DFT results

[r2SCAN meta-GGA] Sc3TiN4 (Cmmm): cell volume V (Z = 2) = 172.6 Å³, volume per atom = 10.79 Å³